Simulation summary

Formula, Space group, Theory, Result
La5Ni6Al11, Cmmm, DFT-r2SCAN, plasma energy ħω_p 2.25 eV; root-mean-square Fermi velocity 3.13 ×10⁵ m/s; electrical resistivity times electron MFP 33.4 ×10⁻¹⁶ Ω m²; lowest Drude plasma frequency 1.43 eV; largest principal plasma frequency 3.06 eV; resistivity × MFP along the best axis 21.1 ×10⁻¹⁶ Ω m²
LaAg2Al2, P4/nmm, DFT-r2SCAN, plasma energy ħω_p 4.71 eV; root-mean-square Fermi velocity 5.56 ×10⁵ m/s; electrical resistivity times electron MFP 13.3 ×10⁻¹⁶ Ω m²; lowest Drude plasma frequency 3.88 eV; largest principal plasma frequency 5.07 eV; resistivity × MFP along the best axis 11.5 ×10⁻¹⁶ Ω m²
ScVAl, Imma, DFT-r2SCAN, plasma energy ħω_p 2.74 eV; root-mean-square Fermi velocity 2.60 ×10⁵ m/s; electrical resistivity times electron MFP 18.8 ×10⁻¹⁶ Ω m²; lowest Drude plasma frequency 1.91 eV; largest principal plasma frequency 3.73 eV; resistivity × MFP along the best axis 11.5 ×10⁻¹⁶ Ω m²
Hf3CTe, Cmcm, DFT-r2SCAN, plasma energy ħω_p 2.62 eV; root-mean-square Fermi velocity 4.31 ×10⁵ m/s; electrical resistivity times electron MFP 32.9 ×10⁻¹⁶ Ω m²; lowest Drude plasma frequency 2.11 eV; largest principal plasma frequency 3.02 eV; resistivity × MFP along the best axis 24.6 ×10⁻¹⁶ Ω m²
BaTa4O6, P4/mmm, DFT-r2SCAN, plasma energy ħω_p 3.26 eV; root-mean-square Fermi velocity 5.53 ×10⁵ m/s; electrical resistivity times electron MFP 26.7 ×10⁻¹⁶ Ω m²; lowest Drude plasma frequency 2.75 eV; largest principal plasma frequency 3.49 eV; resistivity × MFP along the best axis 24.9 ×10⁻¹⁶ Ω m²
Sr2Pd4ZnAs3, P-4m2, DFT-r2SCAN, plasma energy ħω_p 4.01 eV; root-mean-square Fermi velocity 5.02 ×10⁵ m/s; electrical resistivity times electron MFP 16.4 ×10⁻¹⁶ Ω m²; lowest Drude plasma frequency 3.05 eV; largest principal plasma frequency 4.41 eV; resistivity × MFP along the best axis 13.4 ×10⁻¹⁶ Ω m²
Y6Rh2AsTe3, C2/m, r²SCAN+rVV10, plasma energy ħω_p 2.34 eV; root-mean-square Fermi velocity 3.13 ×10⁵ m/s; electrical resistivity times electron MFP 29.6 ×10⁻¹⁶ Ω m²; lowest Drude plasma frequency 2.21 eV; largest principal plasma frequency 2.57 eV; resistivity × MFP along the best axis 25.4 ×10⁻¹⁶ Ω m²
NiRhPdPt, I-4m2, DFT-r2SCAN, plasma energy ħω_p 5.08 eV; root-mean-square Fermi velocity 3.85 ×10⁵ m/s; electrical resistivity times electron MFP 8.57 ×10⁻¹⁶ Ω m²; lowest Drude plasma frequency 4.16 eV; largest principal plasma frequency 5.49 eV; resistivity × MFP along the best axis 7.54 ×10⁻¹⁶ Ω m²
Mg2NiRhSb2, Ibam, DFT-r2SCAN, plasma energy ħω_p 3.51 eV; root-mean-square Fermi velocity 4.05 ×10⁵ m/s; electrical resistivity times electron MFP 17.4 ×10⁻¹⁶ Ω m²; lowest Drude plasma frequency 3.07 eV; largest principal plasma frequency 4.15 eV; resistivity × MFP along the best axis 12.2 ×10⁻¹⁶ Ω m²
Ni5SiBi, P4/mmm, DFT-r2SCAN, plasma energy ħω_p 3.63 eV; root-mean-square Fermi velocity 3.59 ×10⁵ m/s; electrical resistivity times electron MFP 14.4 ×10⁻¹⁶ Ω m²; lowest Drude plasma frequency 3.58 eV; largest principal plasma frequency 3.66 eV; resistivity × MFP along the best axis 13.9 ×10⁻¹⁶ Ω m²
V6CrPt, Amm2, DFT-r2SCAN, plasma energy ħω_p 4.57 eV; root-mean-square Fermi velocity 3.89 ×10⁵ m/s; electrical resistivity times electron MFP 10.2 ×10⁻¹⁶ Ω m²; lowest Drude plasma frequency 4.40 eV; largest principal plasma frequency 4.80 eV; resistivity × MFP along the best axis 9.06 ×10⁻¹⁶ Ω m²
Y2Rh2Sb, Immm, DFT-r2SCAN, plasma energy ħω_p 3.60 eV; root-mean-square Fermi velocity 5.20 ×10⁵ m/s; electrical resistivity times electron MFP 20.8 ×10⁻¹⁶ Ω m²; lowest Drude plasma frequency 2.42 eV; largest principal plasma frequency 5.14 eV; resistivity × MFP along the best axis 11.2 ×10⁻¹⁶ Ω m²
ordered Sr0.25Ca0.75Ag, Pmm2, DFT-r2SCAN, plasma energy ħω_p 4.23 eV; root-mean-square Fermi velocity 5.55 ×10⁵ m/s; electrical resistivity times electron MFP 17.6 ×10⁻¹⁶ Ω m²; lowest Drude plasma frequency 3.66 eV; largest principal plasma frequency 4.96 eV; resistivity × MFP along the best axis 13.1 ×10⁻¹⁶ Ω m²
Nb2Cr3Si, P63/mmc, DFT-r2SCAN, plasma energy ħω_p 2.68 eV; root-mean-square Fermi velocity 3.12 ×10⁵ m/s; electrical resistivity times electron MFP 22.3 ×10⁻¹⁶ Ω m²; lowest Drude plasma frequency 2.63 eV; largest principal plasma frequency 2.79 eV; resistivity × MFP along the best axis 20.0 ×10⁻¹⁶ Ω m²
La6RuIr2Pt, R3, DFT-r2SCAN, plasma energy ħω_p 2.46 eV; root-mean-square Fermi velocity 4.05 ×10⁵ m/s; electrical resistivity times electron MFP 34.1 ×10⁻¹⁶ Ω m²; lowest Drude plasma frequency 2.35 eV; largest principal plasma frequency 2.67 eV; resistivity × MFP along the best axis 29.9 ×10⁻¹⁶ Ω m²
Ni2Cu13, P-1, DFT-r2SCAN, plasma energy ħω_p 6.42 eV; root-mean-square Fermi velocity 6.86 ×10⁵ m/s; electrical resistivity times electron MFP 8.62 ×10⁻¹⁶ Ω m²; lowest Drude plasma frequency 6.11 eV; largest principal plasma frequency 6.72 eV; resistivity × MFP along the best axis 8.17 ×10⁻¹⁶ Ω m²
Sr10Ca, C2/m, DFT-r2SCAN, plasma energy ħω_p 3.07 eV; root-mean-square Fermi velocity 5.44 ×10⁵ m/s; electrical resistivity times electron MFP 29.6 ×10⁻¹⁶ Ω m²; lowest Drude plasma frequency 2.96 eV; largest principal plasma frequency 3.17 eV; resistivity × MFP along the best axis 27.8 ×10⁻¹⁶ Ω m²
ZnGaSn, F-43m, DFT-r2SCAN, plasma energy ħω_p 9.65 eV; root-mean-square Fermi velocity 14.4 ×10⁵ m/s; electrical resistivity times electron MFP 7.79 ×10⁻¹⁶ Ω m²
Mo2CrGe, P42/mmc, DFT-r2SCAN, plasma energy ħω_p 4.33 eV; root-mean-square Fermi velocity 4.47 ×10⁵ m/s; electrical resistivity times electron MFP 12.0 ×10⁻¹⁶ Ω m²; lowest Drude plasma frequency 4.31 eV; largest principal plasma frequency 4.37 eV; resistivity × MFP along the best axis 11.7 ×10⁻¹⁶ Ω m²
ZrNi2ZnAl4, I4/mmm, DFT-r2SCAN, plasma energy ħω_p 4.42 eV; root-mean-square Fermi velocity 5.19 ×10⁵ m/s; electrical resistivity times electron MFP 13.5 ×10⁻¹⁶ Ω m²; lowest Drude plasma frequency 3.45 eV; largest principal plasma frequency 4.83 eV; resistivity × MFP along the best axis 11.1 ×10⁻¹⁶ Ω m²
Pd4CuAl5, P4/mmm, DFT-r2SCAN, plasma energy ħω_p 6.78 eV; root-mean-square Fermi velocity 9.82 ×10⁵ m/s; electrical resistivity times electron MFP 10.7 ×10⁻¹⁶ Ω m²; lowest Drude plasma frequency 5.63 eV; largest principal plasma frequency 7.28 eV; resistivity × MFP along the best axis 9.38 ×10⁻¹⁶ Ω m²
VFeIr6, P4/mmm, DFT-r2SCAN, plasma energy ħω_p 4.12 eV; root-mean-square Fermi velocity 3.19 ×10⁵ m/s; electrical resistivity times electron MFP 10.9 ×10⁻¹⁶ Ω m²; lowest Drude plasma frequency 3.99 eV; largest principal plasma frequency 4.18 eV; resistivity × MFP along the best axis 10.5 ×10⁻¹⁶ Ω m²
ScMgB, P-3m1, DFT-r2SCAN, plasma energy ħω_p 4.24 eV; root-mean-square Fermi velocity 4.15 ×10⁵ m/s; electrical resistivity times electron MFP 12.3 ×10⁻¹⁶ Ω m²; lowest Drude plasma frequency 2.90 eV; largest principal plasma frequency 4.77 eV; resistivity × MFP along the best axis 9.89 ×10⁻¹⁶ Ω m²
Sc12Pt6Bi, Im-3, DFT-r2SCAN, plasma energy ħω_p 1.61 eV; root-mean-square Fermi velocity 2.17 ×10⁵ m/s; electrical resistivity times electron MFP 46.3 ×10⁻¹⁶ Ω m²
ScZr3Zn8, R3m, DFT-r2SCAN, plasma energy ħω_p 3.27 eV; root-mean-square Fermi velocity 4.44 ×10⁵ m/s; electrical resistivity times electron MFP 21.8 ×10⁻¹⁶ Ω m²; lowest Drude plasma frequency 3.13 eV; largest principal plasma frequency 3.34 eV; resistivity × MFP along the best axis 21.2 ×10⁻¹⁶ Ω m²
MgFe2B4, Immm, DFT-r2SCAN, plasma energy ħω_p 2.53 eV; root-mean-square Fermi velocity 2.83 ×10⁵ m/s; electrical resistivity times electron MFP 24.2 ×10⁻¹⁶ Ω m²; lowest Drude plasma frequency 1.25 eV; largest principal plasma frequency 3.15 eV; resistivity × MFP along the best axis 16.4 ×10⁻¹⁶ Ω m²
La3Zn7Ga4, C2/m, DFT-r2SCAN, plasma energy ħω_p 3.02 eV; root-mean-square Fermi velocity 5.05 ×10⁵ m/s; electrical resistivity times electron MFP 29.1 ×10⁻¹⁶ Ω m²; lowest Drude plasma frequency 2.36 eV; largest principal plasma frequency 3.33 eV; resistivity × MFP along the best axis 23.1 ×10⁻¹⁶ Ω m²
Sr8Ag2P, C2/m, r²SCAN+rVV10, plasma energy ħω_p 1.51 eV; root-mean-square Fermi velocity 2.61 ×10⁵ m/s; electrical resistivity times electron MFP 61.7 ×10⁻¹⁶ Ω m²; lowest Drude plasma frequency 1.21 eV; largest principal plasma frequency 1.74 eV; resistivity × MFP along the best axis 52.1 ×10⁻¹⁶ Ω m²
SrCu4Ag, Cmmm, DFT-r2SCAN, plasma energy ħω_p 5.94 eV; root-mean-square Fermi velocity 7.48 ×10⁵ m/s; electrical resistivity times electron MFP 11.4 ×10⁻¹⁶ Ω m²; lowest Drude plasma frequency 4.84 eV; largest principal plasma frequency 7.23 eV; resistivity × MFP along the best axis 8.10 ×10⁻¹⁶ Ω m²
Sc3Pd2Zn4, C2/m, DFT-r2SCAN, plasma energy ħω_p 2.82 eV; root-mean-square Fermi velocity 2.92 ×10⁵ m/s; electrical resistivity times electron MFP 20.3 ×10⁻¹⁶ Ω m²; lowest Drude plasma frequency 2.27 eV; largest principal plasma frequency 3.43 eV; resistivity × MFP along the best axis 14.5 ×10⁻¹⁶ Ω m²
Sr2Au4SnSi3, P-4m2, DFT-r2SCAN, plasma energy ħω_p 5.29 eV; root-mean-square Fermi velocity 8.24 ×10⁵ m/s; electrical resistivity times electron MFP 15.0 ×10⁻¹⁶ Ω m²; lowest Drude plasma frequency 4.75 eV; largest principal plasma frequency 5.54 eV; resistivity × MFP along the best axis 13.5 ×10⁻¹⁶ Ω m²
Cs3SrCr2Br9, P-3m1, r²SCAN+U+rVV10, plasma energy ħω_p 0.40 eV; root-mean-square Fermi velocity 1.92 ×10⁵ m/s; electrical resistivity times electron MFP 635 ×10⁻¹⁶ Ω m²; lowest Drude plasma frequency 0.17 eV; largest principal plasma frequency 0.47 eV; resistivity × MFP along the best axis 455 ×10⁻¹⁶ Ω m²